Computed values

formula	symmetry	theory	result
A15 Nb3Pt	Pm-3n	DFT-r2SCAN	SC gap 5.7 meV; relative width of the superconducting gap distribution 18 %; London penetration depth λL 130 nm; coherence length ξ 1.9 nm; phonon-enhanced Sommerfeld coefficient 50 mJ/(K² mol of formula units); N(EF) for both spins 1.56 per eV per atom
Pd-Ag-Bi compound Pd2AgBi	Fm-3m, cubic	DFT-r2SCAN	SC gap 0.13 meV; London penetration depth λL 42 nm; coherence length ξ 860 nm; phonon-enhanced Sommerfeld coefficient 5.2 mJ/(K² mol of formula units); N(EF) for both spins 0.34 per eV per atom; Drude plasma energy 5.9 eV
rhenium arsenide Re3As7	Im-3m, cubic	DFT-r2SCAN	SC gap 3.0 meV; relative width of the superconducting gap distribution 21 %; London penetration depth λL 180 nm; coherence length ξ 4.9 nm; phonon-enhanced Sommerfeld coefficient 40 mJ/(K² mol of formula units); N(EF) for both spins 0.73 per eV per atom
zirconium iridium silicide ZrIrSi	Pnma, orthorhombic	DFT-r2SCAN	SC gap 0.71 meV; relative width of the superconducting gap distribution 28 %; London penetration depth λL 88 nm; coherence length ξ 53 nm; phonon-enhanced Sommerfeld coefficient 6.7 mJ/(K² mol of formula units); N(EF) for both spins 0.56 per eV per atom